DFT results

r²SCAN run on V6HfP4 (space group P-6m2, hexagonal) finished: mean Hf Bader volume = 13.9 Å3, mean V Bader volume = 10.4 Å3, mean P Bader volume = 18.1 Å3
r²SCAN run on InTi3O (space group Imma, orthorhombic) finished: mean Ti Bader volume = 12.8 Å3, mean In Bader volume = 26.8 Å3, mean O Bader volume = 9.8 Å3